Simulation summary

Calculations on α-tellurium(IV) oxide with MACE-MPA-0 (machine-learned potential) yield a conventional cell volume of 193.3 Å³ and a number of atoms in the cell of 12.